DFT-PBEsol gives Ti2Co (I4/mcm) a min. optical phonon freq. at Γ (imag. as negative) of 125.0 cm-1.

DFT-PBEsol gives LaCu2Al (R-3m) a min. optical phonon freq. at Γ (imag. as negative) of 103.9 cm-1.

DFT-PBEsol predicts that hexagonal Ag$_2$Rb$_2$SeTe (P-6m2, hexagonal) (ε$_{biax}$ = -2% in the (10-10) plane) has a min. optical phonon freq. at Γ (imag. as negative) of 39.39 cm-1.

DFT-PBEsol gives orthorhombic SiC (Imm2, orthorhombic) a min. optical phonon freq. at Γ (imag. as negative) of 242.7 cm-1, an average lattice thermal conductivity at 300 K of 199.9 W m⁻¹ K⁻¹ and an isotropic average of the lattice thermal conductivity tensor at 300 K in the absence of isotopic disorder of 216.7 W m⁻¹ K⁻¹. As measured, SiC (4H, P63mc) has a thermal conductivity of 5 W/(cm K).

DFT-PBEsol predicts that AgCuIn2Te4 (I-4) (at 3 GPa) has a min. optical phonon freq. at Γ (imag. as negative) of 30.52 cm-1.

PET-OMat-S (machine-learned potential) predicts that tetragonal Cr-Mn-Ni compound CrMn$_2$Ni (P4/mmm, tetragonal) (under uniaxial strain of +0.75% in the [100] direction) has a min. optical phonon freq. at Γ (imag. as negative) of 163.4 cm-1.

DFT-PBEsol predicts that rhombohedral Cd$_4$RbP$_2$As (R-3m, rhombohedral) has a min. optical phonon freq. at Γ (imag. as negative) of 35.34 cm-1.

rVV10 predicts that WZrS2Se2 (P3m1) has a min. optical phonon freq. at Γ (imag. as negative) of 19.65 cm-1.